First-principles data

amorphous La55Y17Ba14Si14 oxynitride with 44% N; r2SCAN+rVV10 (remark: a learned potential made the glass); density 5.570 g/cm³; Young's modulus 72.239 GPa; mean coordination of the cations 5.523; mean bond length 2.430 Å; formation energy -2.531 eV/atom